Ca2Zn3O5 [Immm, #71] was studied in PBE, where its volume of the unit cell equals 247.4 Å³ and its number of atoms in the cell equals 20.
Bi3InO6 [Cmc21, #36] was studied in r²SCAN, where its volume of the unit cell (Z = 4) equals 639.6 Å³ and its volume per atom equals 15.99 Å³.
Ca2PdSiI [R3m, #160] was studied in r²SCAN, where its volume of the unit cell (hexagonal axes) equals 396.6 Å³ and its number of formula units Z equals 3.
ordered Mg0.5Zn0.5O [P4/mmm, #123] was studied in PET-MAD-S 1.6 (machine-learned potential), where its volume of the unit cell equals 38.09 Å³, its number of atoms in the cell equals 4 and its volume per atom equals 9.522 Å³.
Within MACE-MPA-0 (machine-learned potential), FeIn2 [Fmmm, #69] is found to have a volume of the unit cell (24 atoms) of 462.8 Å³ and a volume per atom of 19.28 Å³.
LaZnSi [Imma, #74] was studied in PBEsol, where its volume of the unit cell equals 259.5 Å³ and its number of formula units Z equals 4.
Within PBEsol, AlSc2N3 [P-3m1, #164] is found to have a volume of the unit cell (Z = 1) of 61.42 Å³.
Au5In2Sb2 [P-3m1, #164] was studied in r²SCAN, where its volume of the unit cell (9 atoms) equals 203.7 Å³.
Within r²SCAN, RbKPaO4 [I4mm, #107] is found to have a volume of the unit cell of 267.5 Å³, a number of atoms in the cell of 14 and a volume per atom of 19.11 Å³.
Within r²SCAN, LaNi3Ge2 [Imma, #74] is found to have a volume of the unit cell of 377.0 Å³ and a number of formula units Z of 4.
Pt3Zn2Ni [C2/m, #12] was studied in MACE-MPA-0 (machine-learned potential), where its volume of the unit cell (Z = 2) equals 170.0 Å³ and its volume per atom equals 14.17 Å³.
NaCl2 [I4/mmm, #139] was studied in rev-vdW-DF2, where its volume of the unit cell (Z = 4) equals 318.8 Å³.
Within r²SCAN, InTaSe2 [P-6m2, #187] is found to have a volume of the unit cell of 92.40 Å³ and a number of formula units Z of 1.
Within PBEsol, CuAlF6 [P-3, #147] (remark: doubtful) is found to have a volume of the unit cell (24 atoms) of 265.4 Å³.
Within PBEsol, NaLiCO3 [P63/mmc] is found to have a volume of the unit cell (12 atoms) of 143.0 Å³ and a volume per atom of 11.92 Å³.
ordered Rb0.5K0.5C [Cc, #9] was studied in PET-OMAD-S (machine-learned potential), where its volume of the unit cell equals 860.7 Å³ and its number of atoms in the cell equals 32.